Simulation summary

- Mn2Ti3O8 [C2/m]: r²SCAN+U unit cell volume (Z = 2) 295.1 Å³
- InSeCl7 [P1]: rev-vdW-DF2 unit cell volume 510.1 Å³, number of formula units Z 2
- TiTaB2 [Amm2]: rev-vdW-DF2 unit cell volume 86.80 Å³, number of atoms in the cell 8, volume per atom 10.85 Å³
- Rb2PoBr6 [Fm-3m]: r2SCAN unit cell volume 1320 Å³, number of formula units Z 4
- CoHfF6 [Fm-3m]: r2SCAN unit cell volume (Z = 4) 520.6 Å³
- Fe2As3S [Pm]: r2SCAN unit cell volume 89.94 Å³, number of atoms in the cell 6, volume per atom 14.99 Å³
- AcInOSe2 [P4/nmm]: MACE-MPA-0 (machine-learned potential) unit cell volume (10 atoms) 245.6 Å³
- Pa3Te [Pm-3m]: r2SCAN unit cell volume (Z = 1) 95.40 Å³
- 6R-tantalum diselenide [R3m]: LDA unit cell volume (hexagonal axes, 18 atoms) 366.2 Å³, volume per atom 20.35 Å³
- Ti3RhC [Cmcm]: r2SCAN unit cell volume 275.8 Å³, number of atoms in the cell 20, volume per atom 13.79 Å³
- LaGa [Cmcm]: r2SCAN unit cell volume 406.3 Å³, number of formula units Z 8, volume per atom 25.39 Å³
- BaAu2Si [Pmmn]: mBEEF unit cell volume 199.2 Å³, number of formula units Z 2